## NaO3PbRb (C2/c, monoclinic)
r2SCAN results
magnetic moment: 0.00 μB per formula unit